Computed values

compound; space group; method; result; experimental value
monoclinic barium gold antimonide Ba3Au4Sb4 (40-1); #12; r2SCAN+rVV10; specific surface energy 0.7 J m-2; -
rhombohedral Nb2CrMn3 intermetallic; #166; r2SCAN; "unscreened plasma energy of the conduction electrons 3.35 eV; unscreened plasma energy (minimum over polarisation directions) 3.18 eV; lowest volume plasmon energy Ep 9.85 eV; solar absorptance of an opaque sample 40 %; light transmittance τv of a 10 nm layer 15 %; hyperbolic spectral bandwidth Δ(ħω) 0.00 eV"; -
tetragonal ordered Cd0.8Zn0.2Te; #119; r2SCAN; calculated energy gap 1.2 eV; Cd0.8Zn0.2Te (alloy, F-43m): optical gap 1.57 eV (300 K, transmission cut-on energy, optical transmission)
Nb3CrGa2C2; P3m1; r2SCAN; electronic DOS at the Fermi energy 0.40 per eV per atom; -
orthorhombic copper molybdate; #63; HSE06; net magnetic moment μ 0.2 Bohr magnetons per atom; -
VMoRh6; P-6m2; r2SCAN; "magnitude of CQ(Mo) 1.29 MHz; highest nuclear quadrupole resonance frequency of molybdenum 0.388 MHz"; -
tetragonal La2MgPd3Al4 intermetallic; #115; r2SCAN; "magnitude of CQ(Mg) 3.82 MHz; highest nuclear quadrupole resonance frequency of magnesium 1.15 MHz"; -
Hg2Cd3S4Se; I-4m2; PBEsol; E_form -0.4 eV/atom; -